DFT results

compound & symmetry & system & theory & result \\
\hline
Os$_{2}$BaP$_{2}$ & I4/mmm & - & r²SCAN & average atomic basin volume of barium from Bader analysis 25.8 Å3; average atomic basin volume of osmium from Bader analysis 18.7 Å3; average atomic basin volume of phosphorus from Bader analysis 18.8 Å3 \\
PdRhLaSbAs & P4/nmm & - & PET-OMat-S (machine-learned potential) & c$_{44}$ 31.77 GPa; ν$_{H}$ 0.358; isotropic aggregate V$_{P}$ 4.230 km/s; v$_{t}$ (polycrystal) 1.987 km/s; θ$_{D}$ from elastic constants 241.3 K \\
VTiY$_{2}$O$_{6}$ & P2$_{1}$/c & - & r²SCAN+U & u$_{rms}$(Y) along a at 298 K 0.071 Å; Y rms displacement from equilibrium along b, ⟨u_b²⟩^(1/2), at 298 K 0.063 Å; rms vibrational amplitude of yttrium in the c direction at 298 K 0.074 Å; u$_{rms}$(Ti) along a at 298 K 0.062 Å; Ti rms displacement from equilibrium along b, ⟨u_b²⟩^(1/2), at 298 K 0.061 Å; rms vibrational amplitude of titanium in the c direction at 298 K 0.062 Å \\
Sn$_{4}$CuRh$_{2}$ & R$\bar{3}$m & - & r²SCAN & DOS at E$_{F}$ with SOC 0.38 per eV per atom \\
SnZnNa$_{2}$S$_{4}$ & I$\bar{4}$2m & - & r²SCAN & ε$_{elec}$ from r2SCAN 5.10 \\
CaIrPtSi2 & P4/nmm & - & r²SCAN & DOS at E$_{F}$ with SOC 0.39 per eV per atom; cohesive energy with SOC 5.60 eV/atom \\
Li$_{2}$S(110)/LaCuO$_{2}$(01$\bar{1}$2) & - & - & r²SCAN+rVV10 & work of separation 0.610 J m-2; minimum interfacial distance 1.90 Å; dipole potential step across the interface 0.198 eV \\
Ta$_{2}$Zn$_{3}$O$_{8}$ & C2/c & n-type conduction & r²SCAN + spin-orbit coupling & Seebeck coefficient α for a doping density of 1e+18/cm³ at 600 K -622 μV K⁻¹; Seebeck coefficient α for a doping density of 1e+19/cm³ at 600 K -425 μV K⁻¹; Seebeck coefficient α for a doping density of 1e+20/cm³ at 600 K -242 μV K⁻¹; Seebeck coefficient α for a doping density of 1e+21/cm³ at 600 K -114 μV K⁻¹ \\